DFT results

dielectric-dependent PBE0 gives amorphous Nb0.9Zr0.1O2.45 on GaSb (remark: a learned potential made the glass; this method failed its lab check) a computed band-gap energy of the gate insulator of 5.379 eV. dielectric-dependent PBE0 gives an a-Si₀.₆Ca₀.₄O₁.₆/GaP gate stack (remark: a learned potential made the glass; this method failed its lab check) a computed band-gap energy of the gate insulator of 7.885 eV. dielectric-dependent PBE0 gives an a-Y₂O₃/GaP gate stack (remark: a learned potential made the glass; this method failed its lab check) a computed band-gap energy of the gate insulator of 5.464 eV. dielectric-dependent PBE0 gives an a-Dy₀.₇Ta₀.₃O₁.₃₁N₀.₃₃/4H-SiC gate stack (remark: a learned potential made the glass; 4f levels left out) a computed band-gap energy of the gate insulator of 4.636 eV. dielectric-dependent PBE0 predicts that an a-Zr₀.₆Si₀.₄O₁.₄₅N₀.₃₆/4H-SiC gate stack (remark: a learned potential made the glass) has a computed band-gap energy of the gate insulator of 5.406 eV. dielectric-dependent PBE0 gives an a-Si₂Ta₂O₉/GaN gate stack (remark: a learned potential made the glass) a computed band-gap energy of the gate insulator of 6.757 eV. dielectric-dependent PBE0 gives an a-ScO₁.₀₉N₀.₂₇/GaN gate stack (remark: a learned potential made the glass) a computed band-gap energy of the gate insulator of 4.262 eV.